Compound, Space group, Functional, Remark, Barrier to splitting gaseous H2 in r2SCAN [eV]
MnPt4 (001) surface, #12, DFT-r2SCAN, "on (001), nearest to Pt", 0.02